Crystal	Space group	Case	Theory	Result
BaAu3Si(112)	I4mm, #107	-	RPBE	RPBE molecular adsorption energy of H2O -0.51 eV
La2ZnSnSe5	Cmc2_1, #36	-	r2SCAN+rVV10	effective mass of electrons 1.20 m₀
VReBe4	F-43m, #216	-	r²SCAN	magnetic moment per atom 0.0 μB/atom
RhSn4	I41/acd	(110) surface, 8.9 Å film	r2SCAN+D3(BJ)-ATM	surface energy 0.8 J/m2